Calculated properties

monoclinic Ag4NiO3 (space group C2/c) by DFT-r2SCAN => total magnetic moment per formula unit 0.00 μB
Co6InN3 (space group Cmmm) by DFT-r2SCAN (remark: the magnetic order is undecided) => net moment 10.92 μB/formula unit
trigonal MgCd4Ge2Te4Se3 (space group P3m1) by DFT-r2SCAN => total magnetic moment 0.00 μB/formula unit
monoclinic Bi2CuPtO6 (space group P21/c) by DFT-r2SCAN => magnetic moment 0.00 μB per formula unit
trigonal Ag2CoO2 (space group P-3m1) by DFT-r2SCAN => total magnetic moment 0.17 μB per formula unit
rhombohedral PbPtS (space group R3) by DFT-HSE06 => total magnetic moment 0.00 μB per formula unit
tetragonal CrRh2Sn (space group I4/mmm) by rev-vdW-DF2 => magnetic moment per formula unit 0.00 μB
InZrRuO6 (space group P312) by r²SCAN+U => total magnetic moment 0.00 μB per formula unit
monoclinic SnIrPtO6 (space group Cm) by rev-vdW-DF2 (remark: another spin order may be lower) => magnetic moment per formula unit 0.59 μB
triclinic ZnMnSbF7 (space group P1) by r²SCAN+rVV10 => total spin moment 0.00 μB per formula unit
KYMgSeS2 (space group R3m) by DFT-r2SCAN => magnetic moment 0.00 μB per formula unit
tetragonal EuNi5InAs2 (space group P4/mmm) by DFT-PBE => net magnetic moment 0.00 μB per formula unit
orthorhombic In5As3S3 (space group Pmm2) by HSEsol => total magnetic moment per formula unit 0.00 μB
hexagonal Rh2Pt7B (space group P63/mmc) by DFT-r2SCAN => total magnetic moment 2.20 μB per formula unit
α-dicobalt silicide by DFT (LDA) => total spin moment 0.37 μB/formula unit
tetragonal RuFe2Pt (space group P4/mmm) by DFT (LDA) => net magnetic moment per formula unit 0.00 μB